DFT results

With DFT (r2SCAN), we obtain for Ta$_{2}$CrCo$_{3}$ (R$\bar{3}$m) an interband part of Im ε(ω) at a photon energy of 0.5 eV of 110, an interband part of Im ε(ω) at a photon energy of 0.75 eV of 67, an interband part of Im ε(ω) at a photon energy of 1 eV of 43, an interband part of Im ε(ω) at a photon energy of 1.25 eV of 36, an interband part of Im ε(ω) at a photon energy of 1.5 eV of 35 and an interband part of Im ε(ω) at a photon energy of 2 eV of 31.

Calculations on LaFe$_{2}$GeSi (I4mm) with DFT (r2SCAN) yield an interband part of Im ε(ω) at a photon energy of 3 eV of 15 and an interband part of Im ε(ω) at a photon energy of 5 eV of 9.5.

With DFT (r2SCAN), we obtain for Ti$_{2}$Rh$_{5}$Pt (Pbam) an interband part of Im ε(ω) at a photon energy of 0.5 eV of 30, an interband part of Im ε(ω) at a photon energy of 0.75 eV of 30, an interband part of Im ε(ω) at a photon energy of 1 eV of 45, an interband part of Im ε(ω) at a photon energy of 1.25 eV of 40, an interband part of Im ε(ω) at a photon energy of 1.5 eV of 41 and an interband part of Im ε(ω) at a photon energy of 2 eV of 44.

Calculations on La$_{5}$NiGe$_{2}$ (Pbam) with DFT (r2SCAN) yield an interband part of Im ε(ω) at a photon energy of 0.5 eV of 50, an interband part of Im ε(ω) at a photon energy of 0.75 eV of 41, an interband part of Im ε(ω) at a photon energy of 1 eV of 33, an interband part of Im ε(ω) at a photon energy of 1.25 eV of 27, an interband part of Im ε(ω) at a photon energy of 1.5 eV of 26 and an interband part of Im ε(ω) at a photon energy of 2 eV of 18.

Calculations on Y$_{3}$Au$_{2}$Al$_{7}$ (R$\bar{3}$m) with DFT (r2SCAN) yield an interband part of Im ε(ω) at a photon energy of 3 eV of 19 and an interband part of Im ε(ω) at a photon energy of 5 eV of 6.8.

With DFT (r2SCAN), we obtain for Zr$_{4}$InGe$_{7}$ (I$\bar{4}$m2) an interband part of Im ε(ω) at a photon energy of 3 eV of 20 and an interband part of Im ε(ω) at a photon energy of 5 eV of 13.

Calculations on BaLa$_{5}$P$_{6}$ (C2/m) with r2SCAN+rVV10 yield an interband part of Im ε(ω) at a photon energy of 0.5 eV of 5.9, an interband part of Im ε(ω) at a photon energy of 0.75 eV of 4.4, an interband part of Im ε(ω) at a photon energy of 1 eV of 6.3, an interband part of Im ε(ω) at a photon energy of 1.25 eV of 7.0, an interband part of Im ε(ω) at a photon energy of 1.5 eV of 6.8 and an interband part of Im ε(ω) at a photon energy of 2 eV of 5.9.

With DFT (r2SCAN), we obtain for TiTa$_{3}$W$_{4}$ (Immm) an interband part of Im ε(ω) at a photon energy of 0.5 eV of 91, an interband part of Im ε(ω) at a photon energy of 0.75 eV of 39, an interband part of Im ε(ω) at a photon energy of 1 eV of 29, an interband part of Im ε(ω) at a photon energy of 1.25 eV of 21, an interband part of Im ε(ω) at a photon energy of 1.5 eV of 18 and an interband part of Im ε(ω) at a photon energy of 2 eV of 21.

Calculations on Rh$_{5}$CuIn$_{4}$ (P4/mmm) with DFT (r2SCAN) yield an interband part of Im ε(ω) at a photon energy of 3 eV of 11 and an interband part of Im ε(ω) at a photon energy of 5 eV of 7.9.

Calculations on TiNbNi (Fmmm) with DFT (r2SCAN) yield an interband part of Im ε(ω) at a photon energy of 0.5 eV of 118, an interband part of Im ε(ω) at a photon energy of 0.75 eV of 75, an interband part of Im ε(ω) at a photon energy of 1 eV of 56, an interband part of Im ε(ω) at a photon energy of 1.25 eV of 52, an interband part of Im ε(ω) at a photon energy of 1.5 eV of 41 and an interband part of Im ε(ω) at a photon energy of 2 eV of 28.

Calculations on La$_{3}$Ge$_{3}$Si$_{2}$ (Cmcm) with DFT (r2SCAN) yield an interband part of Im ε(ω) at a photon energy of 3 eV of 13 and an interband part of Im ε(ω) at a photon energy of 5 eV of 8.4.

Calculations on La$_{4}$ScTe$_{5}$ (R$\bar{3}$m) with r2SCAN+rVV10 yield an interband part of Im ε(ω) at a photon energy of 0.5 eV of 15, an interband part of Im ε(ω) at a photon energy of 0.75 eV of 5.6, an interband part of Im ε(ω) at a photon energy of 1 eV of 3.5, an interband part of Im ε(ω) at a photon energy of 1.25 eV of 3.0, an interband part of Im ε(ω) at a photon energy of 1.5 eV of 3.1 and an interband part of Im ε(ω) at a photon energy of 2 eV of 3.5.

Calculations on La$_{2}$Ni$_{3}$AuSi$_{4}$ (P$\bar{4}$m2) with DFT (r2SCAN) yield an interband part of Im ε(ω) at a photon energy of 3 eV of 11 and an interband part of Im ε(ω) at a photon energy of 5 eV of 10.

Calculations on CaZn$_{3}$ (Cmcm) with DFT (r2SCAN) yield an interband part of Im ε(ω) at a photon energy of 0.5 eV of 60, an interband part of Im ε(ω) at a photon energy of 0.75 eV of 58, an interband part of Im ε(ω) at a photon energy of 1 eV of 31, an interband part of Im ε(ω) at a photon energy of 1.25 eV of 18, an interband part of Im ε(ω) at a photon energy of 1.5 eV of 19 and an interband part of Im ε(ω) at a photon energy of 2 eV of 20.

With DFT (r2SCAN), we obtain for B2 UAs an interband part of Im ε(ω) at a photon energy of 3 eV of 12 and an interband part of Im ε(ω) at a photon energy of 5 eV of 13.

Calculations on Ni3Te2 (Ibam) with DFT (r2SCAN) yield an interband part of Im ε(ω) at a photon energy of 0.5 eV of 71, an interband part of Im ε(ω) at a photon energy of 0.75 eV of 53, an interband part of Im ε(ω) at a photon energy of 1 eV of 35, an interband part of Im ε(ω) at a photon energy of 1.25 eV of 28, an interband part of Im ε(ω) at a photon energy of 1.5 eV of 23 and an interband part of Im ε(ω) at a photon energy of 2 eV of 16.

Calculations on Cr$_{2}$GeC (R$\bar{3}$m) with DFT (r2SCAN) yield an interband part of Im ε(ω) at a photon energy of 0.5 eV of 38, an interband part of Im ε(ω) at a photon energy of 0.75 eV of 28, an interband part of Im ε(ω) at a photon energy of 1 eV of 35, an interband part of Im ε(ω) at a photon energy of 1.25 eV of 30, an interband part of Im ε(ω) at a photon energy of 1.5 eV of 29 and an interband part of Im ε(ω) at a photon energy of 2 eV of 26.

Calculations on TaV (P6$_{3}$/mmc) with DFT (r2SCAN) yield an interband part of Im ε(ω) at a photon energy of 3 eV of 20 and an interband part of Im ε(ω) at a photon energy of 5 eV of 13.